DFT results

Q: What does rigid-ion Morse (force field) give for MgCu$_2$SiO$_4$ (space group P$\bar{3}$m1, #164)?
A: The unit cell volume (Z = 1) is 87.86 Å³ and the volume per atom is 10.98 Å³.

Q: What does DFT (r2SCAN) give for Ta3As (space group C2/c)?
A: The unit cell volume is 1096 Å³ and the number of atoms in the cell is 64.

Q: What does DFT (PBEsol) give for HgZn$_2$SeTe$_2$ (space group P2, #3)?
A: The unit cell volume is 151.1 Å³ and the number of atoms in the cell is 6.

Q: What does r2SCAN+SOC give for NbTaInC (space group P-3m1)?
A: The unit cell volume (Z = 2) is 125.3 Å³.